Simulation summary

| formula | space group | functional | volume of the conventional unit cell [Å³] | number of atoms in the cell |
|---|---|---|---|---|
| LaPd2Al10 | #69 | r²SCAN | 890.8 | 52 |